When InPdSr (space group Pnma, No. 62) is calculated with PBEsol, the cell volume (Z = 4) is 289.1 Å³ and the volume per atom is 24.09 Å³.
We ran PET-MAD-S 1.6 (machine-learned potential) on Al2HfZn (space group Cmmm, No. 65) and found that its cell volume (8 atoms) is 130.1 Å³.
We ran LDA on thenardite (Na2SO4) (space group Fddd) and found that its cell volume is 667.8 Å³ and its number of formula units Z is 8.
When Ca10FGe6 (space group I-42m, No. 121) is calculated with r²SCAN, the cell volume is 866.3 Å³, the number of formula units Z is 2 and the volume per atom is 25.48 Å³.
We ran PET-MAD-S 1.6 (machine-learned potential) on Cu2Ti3W (space group P4/mmm, No. 123) and found that its cell volume (6 atoms) is 89.09 Å³.
When SiNCl (space group Pca21) is calculated with r2SCAN+rVV10, the cell volume is 208.4 Å³, the number of formula units Z is 4 and the volume per atom is 17.37 Å³.
When InLaPd2 (space group R-3m, No. 166) is calculated with r²SCAN, the cell volume (hexagonal axes, Z = 3) is 268.0 Å³.
When LaLiMgPd2 (space group I-4m2, No. 119) is calculated with OFR2, the cell volume is 199.2 Å³ and the number of formula units Z is 2.
We ran HSE06+D3 on KOs2O6 (space group Fd-3m) and found that its cell volume is 1009 Å³, its number of formula units Z is 8 and its volume per atom is 14.01 Å³.
When CCuMnY2 (space group P4/mmm, No. 123) is calculated with r²SCAN, the cell volume (Z = 1) is 93.45 Å³.
When Ba2Mn4O11Sm2 (space group P2, No. 3) is calculated with r²SCAN, the cell volume is 237.9 Å³ and the number of formula units Z is 1.
We ran PBEsol on Hg3Pb3SeTe5 (space group Cm, No. 8) and found that its cell volume is 827.6 Å³ and its number of formula units Z is 2.
We ran r²SCAN on gold diantimonide (space group C2/c, No. 15) and found that its cell volume is 332.0 Å³ and its number of atoms in the cell is 12.
We ran PBE on Al3As2P (space group P3m1, No. 156) and found that its cell volume (6 atoms) is 135.7 Å³.
We ran PBEsol on Ga2HgSe2Te2 (space group P1, No. 1) and found that its cell volume (Z = 1) is 199.1 Å³.
We ran PBE on Co16Ge6Pr6Si (space group Fm-3m, No. 225) and found that its cell volume is 1776 Å³ and its number of formula units Z is 4.
We ran r²SCAN on KLi6O6Zr (space group R-3m, No. 166) and found that its cell volume (hexagonal axes, Z = 3) is 438.5 Å³.
We ran PBE+U on EuAs2P8 (space group Cmc21) and found that its cell volume (44 atoms) is 1027 Å³ and its volume per atom is 23.33 Å³.
We ran r²SCAN on Al2BaSiTe6 (space group P1, No. 1) and found that its cell volume (10 atoms) is 346.6 Å³.
When bismuth phosphate (space group I4_1/amd, No. 141) is calculated with PET-OMAD-S (machine-learned potential), the cell volume is 313.8 Å³ and the number of atoms in the cell is 24.
We ran PET-OMat-S (machine-learned potential) on double perovskite Ba2CaO6Os and found that its cell volume (40 atoms) is 604.8 Å³ and its volume per atom is 15.12 Å³.
We ran optB88-vdW on KSe2Ta (space group P6_3/mmc, No. 194) and found that its cell volume (Z = 2) is 182.6 Å³.
We ran r²SCAN on Al2B2Fe3 (space group Cmmm, No. 65) and found that its cell volume (Z = 2) is 140.0 Å³.
We ran r²SCAN on Ge2SbTe4 (space group C2/m) and found that its cell volume (Z = 2) is 432.2 Å³ and its volume per atom is 30.87 Å³.